| Formula | Space group | Case | Functional | Remark | Result | experiment |
|---|---|---|---|---|---|---|
| BaAuGa2Sn | I4mm | - | r2SCAN | - | R(450 nm) 56 %; R(550 nm) 55 %; R(633 nm) 56 %; R(650 nm) 56 % | - |
| C10H17IO5 | P21 | - | r²SCAN+rVV10 | - | E above hull 207 meV per atom; atomisation energy per atom 4.37 eV/atom; calculated density 1.89 g cm⁻³; formation energy E_f calculated with spin–orbit coupling (SOC) -0.353 eV/atom | - |
| NpH4I5 | P1 | - | r²SCAN+rVV10 | - | hole effective mass m_h* at 11° from [010] 8.8 m0; hole effective mass m_h* at 20° to the [101] axis 25 m0 | - |
| film of rhombohedral BaTiO3(11-20) on tetragonal CdZnTe2(100) [zincblende (110)] | - | - | r²SCAN+rVV10 with HSE06 band edges | - | barrier height for holes going from BaTiO3 to CdZnTe2 -2.41 eV; barrier height for electrons going from CdZnTe2 to BaTiO3 -0.273 eV | - |
| C20H8F10O4 | P-1 | - | r²SCAN+rVV10 | - | E above hull 344 meV per atom; atomisation energy per atom 5.21 eV/atom; calculated density 1.92 g cm⁻³ | - |
| Sn2TaNbO7 | Cm | +3% uniaxial strain along [001] | revTPSS | - | calculated smallest valence-to-conduction band gap at the same k-point 1.868 eV | - |
| Ti2WZn | P4/mmm | - | r2SCAN | - | absorptive part of the interband relative permittivity at 3 eV 20; absorptive part of the interband relative permittivity at 5 eV 9.4 | - |
| LiNbSe3 | Cc | - | r2SCAN | - | electron effective mass m_n* (density of states) 4.0 m0; N_c at room temperature 2e+20 cm^-3; ΔE to next CB 0.07 eV; hole mass 0.88 m0; density of states effective mass of holes 0.91 m0; effective density of states in the valence band at room temperature 2.2e+19 cm^-3 | - |
| Sr2Ag12Ga5 | R-3m | - | r2SCAN | - | plasma energy ħω_p 3.98 eV; root-mean-square Fermi velocity 6.51 ×10⁵ m/s; figure of merit ρ_0λ 21.8 ×10⁻¹⁶ Ω m²; minimum plasma energy ħω_p 3.85 eV; maximum Drude plasma frequency 4.24 eV; ρλ product along the best axis 20.2 ×10⁻¹⁶ Ω m² | - |
| RbZnP | P-6m2 | - | PBEsol | - | electron effective mass 0.14 m0 | - |
| Au3Zn2Al | P-3m1 | - | r2SCAN | - | formation energy per atom -0.26 eV/atom | - |
| Ru2TiSi | Fm-3m | - | revPBE+D3 | - | lattice parameter a 5.902 angstrom | a = 5.96 Å (L2_1, powder, XRD Rietveld refinement) |
| Fm-3m Ni(100) on I4/mmm Sr3Ti2O7(001) | - | - | r²SCAN+rVV10 with HSE06 band edges | this method failed a lab check: a barrier's change between two metals on one substrate | Schottky barrier Φ_n 0.58 eV; Schottky barrier Φ_p 2.87 eV | - |
| MoCoPt6 | C2/m | - | r²SCAN+SOC | - | orbital moment of Co with magnetisation in the [1 0 −0.88] direction 0.065 μ_B | - |
| ZrNiAl-type GdPdAl (10-10) surface | - | 18.5 Å film | PBEsol | - | N(E) within ~0.2 eV of E_F 0.849 states/eV per atom; spin polarisation of the electronic states near the Fermi level -10.22 %; highest spin magnetic moment among all atomic sites 7.013 μ_B | - |
| LiSr2CuAs2 | P-6m2 | - | r2SCAN | - | calculated band-gap energy 0.86 eV | - |
| AgGa2Al2 | R-3m | - | r2SCAN | - | plasma energy ħω_p 9.20 eV; root-mean-square Fermi velocity 12.8 ×10⁵ m/s; figure of merit ρ_0λ 7.93 ×10⁻¹⁶ Ω m²; minimum plasma energy ħω_p 8.88 eV; maximum Drude plasma frequency 9.35 eV; ρλ product along the best axis 7.65 ×10⁻¹⁶ Ω m² | - |
| Gd2RuPt | P4/mmm | 99Ru Mössbauer spectrum | r2SCAN | - | Ru IS vs. Ru metal -0.15 mm/s; Ru quadrupole coupling constant 0.24 mm/s; Ru-site V_zz 3.15 ×10²¹ V/m²; EFG asymmetry (Ru) 0.00 | - |
| ScAgZnSn | Pmmm | - | r2SCAN | - | Sc-site V_zz 0.48 ×10²¹ V/m²; EFG asymmetry (Sc) 0.73; absolute value of the nuclear quadrupole coupling constant of scandium 2.54 MHz; highest NQR transition frequency for Sc 0.513 MHz; Ag-site V_zz -1.29 ×10²¹ V/m²; EFG asymmetry (Ag) 0.92 | - |
| chalcopyrite CdSnAs2 | I-42d | dilute Sr solute | r²SCAN+rVV10 | it replaces Cd; with a chemical potential of -0.52 eV for the replaced atom | enthalpy of solution from the pure element -1.46 eV | - |
| Fm-3m ThO2(110) on Cmce BaSiN2(010) | - | - | r²SCAN+rVV10 with HSE06 band edges | - | barrier height for holes going from ThO2 to BaSiN2 -2.66 eV; barrier height for electrons going from BaSiN2 to ThO2 -0.770 eV | - |
| C17H12F4O | P-1 | - | HSE06 | - | calculated minimum vertical gap between the valence and conduction bands 3.52 eV; calculated E_g^SOC 3.47 eV | - |
| Tl4SiS4 | Cc | Si vacancy | r²SCAN+rVV10 with HSE06 band edges | further charges may be stable | ZPL (e⁻ capture at q = +2) 1.56 eV; lattice reorganization energy λ (e⁻ capture, initial q = +2) 1.11 eV | - |
| NaLiSeO4 | I-4 | - | LDA | doubtful: it relaxed to a cell whose proportions differ from the given one's by over 8% | lowest zone-center optical phonon frequency (negative if imaginary) 104.3 1/cm | - |
| Eu2AmTaO6 | P21/c | - | r2SCAN | - | electron effective mass m_n* (density of states) 13 m0; N_c at room temperature 1.2e+21 cm^-3; splitting between the lowest CB and the next like-spin CB 0.00 eV; ΔE from CBM to opposite-spin CBM 1.20 eV; hole mass 33 m0; density of states effective mass of holes 12 m0 | - |
| Mg6SnO8 | Fm-3m | - | PBEsol | - | lowest zone-center optical phonon frequency (negative if imaginary) 174.7 1/cm; average electronic part of the relative permittivity 3.337; isotropically averaged refractive index n(λ → ∞) 1.827; extraordinary minus ordinary refractive index 0.000 | - |
| DyYFe4 | F-43m | - | r2SCAN | - | calculated density 7.99 g cm⁻³; density of states at the Fermi level 1.01 per eV per atom | - |
| Fe2Ni6Ga | C2/m | - | r2SCAN | - | volume per atom 11.1 A^3/atom | - |
| CeScI4 | P2/m | - | r²SCAN+rVV10 | - | magnetization M 0.50 μB per atom | - |
| C4H12N2O13Sr2 | P-1 | - | r²SCAN+rVV10 | - | average QTAIM atomic volume of Sr 16.3 Å³; average QTAIM atomic volume of C 7.9 Å³; average QTAIM atomic volume of O 16.5 Å³; average QTAIM atomic volume of N 6.0 Å³; average QTAIM atomic volume of H 4.5 Å³ | - |
| KSmF4 | Pnma | at 600 K | r2SCAN | - | cubic force at classical thermal amplitudes (% of harmonic) 27; percentage of the inverse lifetime of heat-carrying phonons due to four-phonon collisions 12; percent of lattice heat conduction due to interband phonon tunneling 29 | - |
| Sr2Zn3Ga4Ge | P-4m2 | - | r2SCAN | - | Sr-site V_zz -2.26 ×10²¹ V/m²; EFG asymmetry (Sr) 0.89; absolute value of the nuclear quadrupole coupling constant of strontium 16.7 MHz; highest NQR transition frequency for Sr 2.59 MHz; Ge-site V_zz -7.58 ×10²¹ V/m²; EFG asymmetry (Ge) 0.00 | - |